Q: What does r²SCAN give for tetragonal La8PdGe5 (I-4)?
A: The resistivity times mean free path along worst axis is 296 ×10⁻¹⁶ Ω m².

Task: estimate the r²SCAN result for trigonal MgGa2Ge2 (P-3m1).
Answer: resistivity times mean free path along worst axis 37.4 ×10⁻¹⁶ Ω m²

Task: estimate the r²SCAN result for monoclinic Sr2GaAsN (P21/m).
Answer: resistivity times mean free path along worst axis 149 ×10⁻¹⁶ Ω m² and spin polarisation of current -11 %

Task: estimate the r²SCAN result for orthorhombic Mg8Au2Ga (Immm).
Answer: resistivity times mean free path along worst axis 17.5 ×10⁻¹⁶ Ω m²

Task: estimate the r²SCAN result for hexagonal IrNb4S8 (P63/mmc).
Answer: resistivity times mean free path along worst axis 60.7 ×10⁻¹⁶ Ω m²

Task: estimate the r²SCAN result for tetragonal Li4Mg2HgTl (P-4m2).
Answer: resistivity times mean free path along worst axis 15.2 ×10⁻¹⁶ Ω m²

Task: estimate the r²SCAN result for orthorhombic La2Rh (Cmcm).
Answer: resistivity times mean free path along worst axis 24.2 ×10⁻¹⁶ Ω m²

Task: estimate the r²SCAN result for rhombohedral Hf2GaAl3 (R-3m).
Answer: resistivity times mean free path along worst axis 44.9 ×10⁻¹⁶ Ω m²

Task: estimate the r²SCAN result for tetragonal RuRh2In4 (I4/mmm).
Answer: resistivity times mean free path along worst axis 23.2 ×10⁻¹⁶ Ω m²

Q: What does r²SCAN give for orthorhombic Sc3ZrFe (Pnma)?
A: The resistivity times mean free path along worst axis is 63.1 ×10⁻¹⁶ Ω m².

Task: estimate the r²SCAN result for orthorhombic MnFePd4 (Cmmm).
Answer: resistivity times mean free path along worst axis 54.9 ×10⁻¹⁶ Ω m²

Q: What does r²SCAN give for hexagonal Mn5Si3 (P63/mcm)?
A: The resistivity times mean free path along worst axis is 23.6 ×10⁻¹⁶ Ω m² and the spin polarisation of current is 56 %.